DFT results

Task: estimate the r2SCAN+rVV10 result for Na4RuPtSb4 [C2/m].
Answer: unit cell volume 496.9 Å³ and number of atoms in the cell 20

Task: estimate the HSE06 result for Zn3CdHg2S6 [P1].
Answer: unit cell volume 272.1 Å³ and number of formula units Z 1